DFT results

## MgNi2WO6 (R3)
r²SCAN+U results
volume of the unit cell (hexagonal axes, 30 atoms): 312.3 Å³

## Sc4O4TeSe (Cmmm)
GGA-PBEsol results
volume of the unit cell: 303.7 Å³
number of formula units Z: 2

## PdSi (Pm-3m)
HSE results
volume of the unit cell: 27.90 Å³
number of atoms in the cell: 2

## In2TeS4 (C2/m)
vdW-DF2 results
volume of the unit cell: 419.8 Å³
number of atoms in the cell: 14
volume per atom: 29.98 Å³

## Fe2OSe (P4/mmm)
r²SCAN+rVV10 results
volume of the unit cell: 56.76 Å³
number of atoms in the cell: 4

## DyMn2Si2 (I4/mmm)
r²SCAN results
volume of the unit cell (Z = 2): 157.1 Å³

## LuIn3 (Pm-3m)
GGA-PBE results
volume of the unit cell (Z = 1): 98.12 Å³

## anatase-type ZrO2 (I41/amd)
MACE-MPA-0 (machine-learned potential) results
volume of the unit cell (Z = 4): 179.9 Å³

## GaSc7N8 (Pmm2)
SevenNet-0 (machine-learned potential) results
volume of the unit cell: 229.4 Å³
number of formula units Z: 1

## cinnabar-type CdTe (P3121)
GGA-PBE results
volume of the unit cell (6 atoms): 191.6 Å³

## NaTmGe (Pnma)
r²SCAN results
volume of the unit cell (Z = 4): 306.4 Å³

## TiMoSe3Te (P3m1)
PBE+D3(BJ) results
volume of the unit cell (Z = 1): 127.5 Å³

## SrMgLa2 (Fm-3m)
GGA-PBEsol results
volume of the unit cell: 555.6 Å³
number of formula units Z: 4

## ordered Ba0.45Sr0.55O (P4/mmm)
r²SCAN results
volume of the unit cell: 766.0 Å³
number of atoms in the cell: 40

## UOS (P4/nmm)
r²SCAN results
volume of the unit cell (6 atoms): 100.0 Å³

## In2ScAlO6 (P4/mmm)
GGA-PBE results
volume of the unit cell: 118.8 Å³
number of formula units Z: 1

## TaNb3AsBi3 (Pmm2)
PET-OMat-S (machine-learned potential) results
volume of the unit cell (Z = 1): 176.5 Å³

## Cd4Zn3Se7 (Imm2)
Stillinger-Weber (force field) results
volume of the unit cell: 713.3 Å³
number of atoms in the cell: 28
volume per atom: 25.48 Å³

## Au5Si (P-62m)
r²SCAN results
volume of the unit cell (6 atoms): 102.9 Å³

## W6MoTe14 (P63/m)
HSE results
volume of the unit cell (Z = 2): 1141 Å³
volume per atom: 27.16 Å³

## B1 GeC
GGA-PBE results
volume of the unit cell (8 atoms): 86.62 Å³

## VZr2CN2 (I4mm)
MACE-MPA-0 (machine-learned potential) results
volume of the unit cell (12 atoms): 139.6 Å³

## α-As2Te3
r²SCAN+rVV10 results
volume of the unit cell (Z = 4): 586.0 Å³

## TmV17B36 (Pmmm)
r²SCAN results
volume of the unit cell (54 atoms): 429.8 Å³

## Ti2HfC (P63/mmc)
r²SCAN results
volume of the unit cell: 122.6 Å³
number of formula units Z: 2

## AgBi3O6 (P2/m)
r²SCAN results
volume of the unit cell: 153.1 Å³
number of formula units Z: 1
volume per atom: 15.31 Å³

## TiV5CrMo (Immm)
GGA-PBEsol results
volume of the unit cell: 213.5 Å³
number of formula units Z: 2
volume per atom: 13.34 Å³

## Tl2Cu2HfSe4 (C2/m)
r²SCAN+rVV10 results
volume of the unit cell: 412.6 Å³
number of atoms in the cell: 18

## Fe3NiAs2 (Pm)
r²SCAN results
volume of the unit cell: 81.48 Å³
number of atoms in the cell: 6
volume per atom: 13.58 Å³

## MnWO4(SeO3) (P21/c)
HSE06+D3 results
volume of the unit cell: 470.0 Å³
number of formula units Z: 4

## RhSi2 (Fm-3m)
HSE results
volume of the unit cell: 177.2 Å³
number of formula units Z: 4

## GdMgPt (P-62m)
GGA-PBE results
volume of the unit cell (9 atoms): 197.5 Å³